First-principles data

| Compound | Symmetry | System | Method | Remark | Result |
|---|---|---|---|---|---|
| Li2CaTa2O7 | Cmcm | electron carriers | r2SCAN + SOC | - | highest power factor over relaxation time (300 K) 9.9 ×10¹⁰ W/(m K² s); highest power factor over relaxation time (600 K) 23 ×10¹⁰ W/(m K² s); highest power factor over relaxation time (900 K) 36 ×10¹⁰ W/(m K² s) |
| AgCdInS3 | Cm | electron carriers | r2SCAN + SOC | The undoped crystal's own electrons and holes change the coefficient by 10 μV/K or more up to 10¹⁸ per cm³ at 900 K, and the second set's often at heavier doping and lower temperature too. Those values hang on the gap, and on giving electrons and holes the same relaxation time. r2SCAN usually makes a gap too narrow. HSE06 gives these bands a gap of 1.25 eV | highest power factor over relaxation time (300 K) 1.4 ×10¹⁰ W/(m K² s); highest power factor over relaxation time (600 K) 3.9 ×10¹⁰ W/(m K² s); highest power factor over relaxation time (900 K) 7.2 ×10¹⁰ W/(m K² s) |
| RbSn2Br5 | I4/mcm | electron carriers | HSE06 + SOC | - | highest power factor over relaxation time (with a coefficient of at least 100 microvolt per K, 600 K) 14 ×10¹⁰ W/(m K² s) |
| Cu2SnSe2S | Cmc21 | electron carriers | HSE06 + SOC | - | highest power factor over relaxation time (with a coefficient of at least 100 microvolt per K, 300 K) 1.1 ×10¹⁰ W/(m K² s); highest power factor over relaxation time (with a coefficient of at least 100 microvolt per K, 600 K) 3.1 ×10¹⁰ W/(m K² s) |
| Cd(C2H6OS)2(SCN)2 | P-1 | electron carriers | HSE06 + SOC | - | highest power factor over relaxation time (300 K) 10 ×10¹⁰ W/(m K² s); highest power factor over relaxation time (600 K) 16 ×10¹⁰ W/(m K² s); highest power factor over relaxation time (900 K) 20 ×10¹⁰ W/(m K² s) |
| BaGa2(P2O7)2 | P-1 | electron carriers | r2SCAN + SOC | - | highest power factor over relaxation time (300 K) 3.0 ×10¹⁰ W/(m K² s); highest power factor over relaxation time (600 K) 8.2 ×10¹⁰ W/(m K² s); highest power factor over relaxation time (900 K) 15 ×10¹⁰ W/(m K² s) |
| Ge7Si25 | P1 | electron carriers | HSE06 + SOC | - | highest power factor over relaxation time (300 K) 15 ×10¹⁰ W/(m K² s); highest power factor over relaxation time (600 K) 40 ×10¹⁰ W/(m K² s); highest power factor over relaxation time (900 K) 67 ×10¹⁰ W/(m K² s) |
| D022 tantalum trialuminide | I4/mmm | electron carriers | HSE06 + SOC | - | highest power factor over relaxation time (300 K) 1.9 ×10¹⁰ W/(m K² s); highest power factor over relaxation time (600 K) 3.7 ×10¹⁰ W/(m K² s); highest power factor over relaxation time (900 K) 11 ×10¹⁰ W/(m K² s) |